| Compound | Symmetry | Functional | Minimum direct quasiparticle gap within a single spin channel (G_0W_0, HSE06 starting point) [eV] | Exchange splitting of the conduction band minimum from G0W0 on top of HSE06 [eV] | Bandgap from single-shot GW on top of HSE06 [eV] | Valence band edge spin splitting (HSE06+G0W0) [eV] |
|---|---|---|---|---|---|---|
| Li2FeF5 | C2/c | G0W0@HSE06 | 8.05 | 0.00 | 8.05 | 0.00 |